When LaBiO4 (Cmc21) is calculated with DFT-HSE06, the magnetic moment is 0.0 μB/atom.
We ran r²SCAN+rVV10 on cubic ErNiSb (110) covered by tetragonal PdHg (111) and found that its shortest distance across is 2.57 Å and its interface dipole is 0.82 eV.
We ran DFT-r2SCAN on trigonal AcScUO6 (P-31c) and found that its electron density of states mass is 32 m_e, its effective density of conduction states at 300 K is 4.5e+21 per cm³, its distance to the next conduction band is 0.00 eV, its hole mass is 2.5 m_e, its hole density of states mass is 2.7 m_e and its effective density of valence states at 300 K is 1.1e+20 per cm³.
When monoclinic NaFeMo2O8 (C2/c) (temp. 300 K) is calculated with r²SCAN+U, the cubic forces at classical thermal displacements percent of harmonic is 15.
When monoclinic Y2MnFeO6 (P2_1/c) is calculated with r²SCAN+U, the shear modulus is 78 GPa.
When CsMg4PAs2 (P4/mmm) (-1% biaxial strain in the (100) plane) is calculated with MACE-MPA-0 (machine-learned potential) (remark: without LO-TO splitting), the highest zone-center phonon is 283 cm-1.
When a neutral tin monovacancy (4-fold site) in tetragonal La2Ir4Sn3Sb (P-4m2) (vs. pure elements, 30 atoms/cell) is calculated with SevenNet-0 (machine-learned potential), the formation energy is 2.2 eV.
We ran DFT-r2SCAN on tetragonal SrCuIn5 (P4/mmm) and found that its colour CIELAB (L*) is 90, its colour CIELAB (a*) is -1, its colour CIELAB (b*) is 3 and its colour CIELAB (C*) is 3.
We ran DFT-r2SCAN on hexagonal Sc3Pd2Al3 (P-62m) and found that its field gradient Vzz (Sc) is 2.37 ×10²¹ V/m², its field gradient's asymmetry (Sc) is 0.19, its quadrupole coupling size (Sc) is 12.6 MHz, its highest NQR line (Sc) is 2.69 MHz, its field gradient Vzz (Pd) is 11.9 ×10²¹ V/m² and its field gradient's asymmetry (Pd) is 0.00.
When substitutional gold on the magnesium site in tetragonal MgC2 (P4_2/mnm) (dopant: Au, 12.5%) is calculated with r²SCAN+SOC, the calculated widest gap near the Fermi level is 0.777 eV and the calculated gap between filled and empty levels is 0.138 eV.
We ran DFT-r2SCAN on MgSiF6 (R-3) and found that its magnetic moment is 0.0 μB/atom.
When trigonal PbHg2F6 (P321) is calculated with DFT-r2SCAN, the shear modulus is 22 GPa and the Young's modulus is 58 GPa.
When Ti4WCo3 (P4/mmm) is calculated with DFT-PBEsol, the volume is 13 Å³/atom.
We ran r²SCAN+rVV10 on amorphous Al0.73Hf0.27O1.251N0.256 (remark: a learned potential made the glass) and found that its density is 5.29 g/cm³.
When tetragonal NaLi3Se2 (P-4m2) is calculated with DFT (LDA), the bulk modulus is 36 GPa.
When rhombohedral YCuO3 (R-3c) is calculated with r²SCAN+U, the largest altermagnetic splitting is 0.10 eV, the mean altermagnetic splitting is 0.021 eV and the lead of the best altermagnetic order over the best other is 138.5 meV per magnetic atom.
We ran r²SCAN+rVV10 on the AgMg (110)/rutile-type IrO2 (100) interface (remark: this method failed its lab check) and found that its work of separation is 3.43 J/m², its work of adhesion (at most twice the metal's surface energy) is 2.18 J/m² and its contact angle is 0 degrees.
When orthorhombic VRhAs (Pnma) is calculated with DFT-r2SCAN, the elastic constant (C44) is 81.8 GPa, the elastic constant (C55) is 94.1 GPa and the elastic constant (C66) is 99.5 GPa.
When cubic Ba2AlNbO6 (Fm-3m) (temperature: 300, grain: 20, mass of: Ba, mass: 87.6) is calculated with Boltzmann equation in r²SCAN, with Ba's mass set to 87.6, the share of the lattice thermal conductivity that is tunnelling between modes at 300 K by the Boltzmann equation in r2SCAN, with one element's mass changed is 6.11 %, the share of the heat-carrying phonons' scattering that is by four-phonon collisions at 300 K by the Boltzmann equation in r2SCAN, with one element's mass changed is 4.6 %, the free path beyond which half of the heat is carried at 300 K by the Boltzmann equation in r2SCAN, with one element's mass changed is 29.4 nm, the lattice thermal conductivity along a at 300 K by the Boltzmann equation in r2SCAN, with one element's mass changed is 8.66 W/(m K), the lattice thermal conductivity along b at 300 K by the Boltzmann equation in r2SCAN, with one element's mass changed is 8.66 W/(m K) and the lattice thermal conductivity along c at 300 K by the Boltzmann equation in r2SCAN, with one element's mass changed is 8.66 W/(m K).
We ran DFT-r2SCAN on trigonal Hf3Zr3C2N4 (P3m1) and found that its lattice constant a is 3.251 Å and its lattice constant c is 15.95 Å.
When a neutral Ge-on-Si antisite in CaAg2GeSi (I4mm) (25-atom cell) is calculated with r²SCAN-L, the density of states within about 0.4 eV of the Fermi level is 0.314 states/eV per atom.
We ran r²SCAN+rVV10 on monoclinic Sc2InSe4 (C2/m) and found that its volume is 25 Å³/atom.
When tetragonal LaRh2Sn2 (P4/nmm) is calculated with DFT-r2SCAN, the bulk modulus is 119 GPa.
When the (10-12) facet of trigonal CaZrNi2As2 (P-3m1) (without spin polarization) is calculated with r²SCAN+rVV10, the surface energy is 1.4 J/m2.
We ran r²SCAN+U on tetragonal SrCaFeO4 (I4mm) and found that its electrons per atom (filled shells, Fe 3d) is 5.6, its band centre from the Fermi level (filled shells, Fe 3d) is -6.36 eV, its electrons per atom (filled shells, O 2p) is 5.2 and its band centre from the Fermi level (filled shells, O 2p) is -2.85 eV.
We ran DFT-r2SCAN on orthorhombic La3Ni2Cu9 (Immm) and found that its interband ε2 (3 eV) is 12 and its interband ε2 (5 eV) is 6.1.
We ran DFT-r2SCAN on the (20-1) facet of monoclinic Sc8RuAg2 (C2/m) and found that its work function is 3.3 eV.
We ran r²SCAN+rVV10 and HSE06 on hexagonal Eu4OBr6 (P6_3mc) (remark: signs depend on the cell's orientation) and found that its piezoelectric strain coefficient (d15) is 1.4 pC/N, its piezoelectric strain coefficient (d31) is 1.8 pC/N and its piezoelectric strain coefficient (d33) is -4.6 pC/N.
When a neutral germanium-on-silicon antisite (site 6 of 6) in monoclinic Sn3Ge7Si6 (Cm) (vs. pure elements, 48 atoms/cell) is calculated with GAM (remark: doubtful: it includes the strain energy of another functional's geometry), the formation energy is 0.0 eV.
When monoclinic ZnBe2Te3 (Cc) is calculated with DFT-r2SCAN, the highest phonon frequency is 490 cm-1, the highest longitudinal phonon frequency at gamma is 475 cm-1, the mean phonon frequency is 224 cm-1, the Debye temperature of the mean phonon frequency is 430 K, the widest phonon gap is 196 cm-1 and the zero point energy is 41.7 meV/atom.
We ran r²SCAN+U on a neutral Sc vacancy in Mn2Sc2O7 (Fd-3m) (Sc-rich) and found that its change of net moment is -3 μB.
When hexagonal Y4C2BiS (P-6m2) is calculated with DFT-r2SCAN (remark: metallic, and in good metals electrons carry most of the heat), the bulk over shear modulus is 1.62, the longitudinal sound speed is 5.32 km/s, the transverse sound speed is 3.10 km/s, the mean sound speed is 3.44 km/s, the Debye temperature is 371 K and the minimum lattice thermal conductivity is 0.84 W/(m K).